Calculated properties

Crystal; Symmetry; System; Method; Remark; Highest-frequency Γ mode without LO–TO splitting [cm-1]; observed
D03 Fe3Ge; -; -; HISS; "doubtful: the run may have ended in a false, metastable or unconverged electronic or spin state; without LO-TO splitting"; 250; -
Cs2Sn2STe2; C2/m; -; MACE-MPA-0+D3(BJ) (machine-learned potential); without LO-TO splitting; 232; -
γ-InSe; R3m; +3.38% shear strain between [1-100] and [11-20]; r2SCAN+D3(BJ); without LO-TO splitting; 228; unstrained InSe (γ (3R), R3m): highest zone-centre phonon 225 cm⁻¹ (single crystal, A1 nonpolar mode, Raman scattering)
Hf4SiP; P4/mcc; -; PET-OMAD-S (machine-learned potential); without LO-TO splitting; 341; -
HgZnSe2; Cm; -; r2SCAN+rVV10; without LO-TO splitting; 219; -
MgHgTe2; P-4m2; (001) in-plane biaxial strain of +1%; BLYP; without LO-TO splitting; 237; -
MnB2; P6/mmm; -; DFT-r2SCAN; "not the ground state; doubtful; without LO-TO splitting"; 627; -
HfZr2Au; P4/mmm; -; DFT-r2SCAN; without LO-TO splitting; 172; -
Pb2MgZnS4; Pmm2; -; DFT-PBEsol; without LO-TO splitting; 278; -
Co4Pd; Immm; -; PET-OMat-S (machine-learned potential); without LO-TO splitting; 236; -
Na2Li4PSb; Pmm2; -; DFT-PBEsol; without LO-TO splitting; 450; -
LaCoIr; Imma; -; DFT-r2SCAN; without LO-TO splitting; 203; -
Ba2SrTeO6; C2/m; -; DFT-r2SCAN; without LO-TO splitting; 727; -
Na4CsI5; Immm; -; DFT-PBEsol; without LO-TO splitting; 158; -
Al4PAs2Sb; P-42m; -; GFN1-xTB (tight binding); without LO-TO splitting; 392; -
Li4OCl2; I4/mmm; -; DFT-r2SCAN; without LO-TO splitting; 600; -